- Sc3AsSe in P21/m: r2SCAN meta-GGA elastic constant (C11) 127 GPa, elastic constant (C12) 53.6 GPa, elastic constant (C13) 39.4 GPa, elastic constant (C22) 163 GPa, elastic constant (C23) 41.5 GPa, elastic constant (C33) 147 GPa
- CsCaBr3 in I4/mcm: r2SCAN + SOC valence spin splitting 0.00 meV, valence spin splitting coefficient α 0.00 eV Å, conduction spin splitting 0.00 meV, conduction spin splitting coefficient α 0.00 eV Å